Computed values

[r2SCAN] Mg₂SnGeN₄ (Pmn2₁, No. 31): Δa/a (%) per 1% ΔV/V = 0.31, percentage b-axis strain at 1% volumetric strain = 0.34, % change in c per 1% change in cell volume = 0.35
[r2SCAN] C49 hafnium digermanide: Δa/a (%) per 1% ΔV/V = 0.30, percentage b-axis strain at 1% volumetric strain = 0.43, % change in c per 1% change in cell volume = 0.27
[r2SCAN] melilite-type Er₂Be₂GeO₇: Δa/a (%) per 1% ΔV/V = 0.32, % change in c per 1% change in cell volume = 0.36
[r2SCAN+rVV10] BiSb₃Te₆ (R3̄m, No. 166): Δa/a (%) per 1% ΔV/V = 0.17, % change in c per 1% change in cell volume = 0.67
[r2SCAN] BaCa₂(CO₃)₂F₂ (Cmcm, No. 63): Δa/a (%) per 1% ΔV/V = 0.25, percentage b-axis strain at 1% volumetric strain = 0.54, % change in c per 1% change in cell volume = 0.22
[r2SCAN] CoAs (cobalt arsenide) (Pnma, No. 62): Δa/a (%) per 1% ΔV/V = 0.24, percentage b-axis strain at 1% volumetric strain = 0.31, % change in c per 1% change in cell volume = 0.45
[r2SCAN] Ca4MgSi2N6 (Fddd): Δa/a (%) per 1% ΔV/V = 0.28, percentage b-axis strain at 1% volumetric strain = 0.37, % change in c per 1% change in cell volume = 0.34
[r2SCAN+rVV10] Ag₂CdSiSe₄ (I4̄2m, No. 121): Δa/a (%) per 1% ΔV/V = 0.34, % change in c per 1% change in cell volume = 0.32
[r2SCAN+rVV10] PuBr3-type dysprosium chloride: Δa/a (%) per 1% ΔV/V = 0.05, percentage b-axis strain at 1% volumetric strain = 0.78, % change in c per 1% change in cell volume = 0.17
[r2SCAN+rVV10] ordered Cs₀.₅Li₀.₅Cl (C2/c, No. 15): Δa/a (%) per 1% ΔV/V = 0.28, percentage b-axis strain at 1% volumetric strain = 0.51, % change in c per 1% change in cell volume = 0.22
[r2SCAN] ordered Ga₀.₂₅Al₀.₇₅N (Cm, No. 8): Δa/a (%) per 1% ΔV/V = 0.35, percentage b-axis strain at 1% volumetric strain = 0.33, % change in c per 1% change in cell volume = 0.32
[r2SCAN] Ag₂CO₃ (silver carbonate) (P2₁/m, No. 11): Δa/a (%) per 1% ΔV/V = 0.66, percentage b-axis strain at 1% volumetric strain = 0.13, % change in c per 1% change in cell volume = 0.26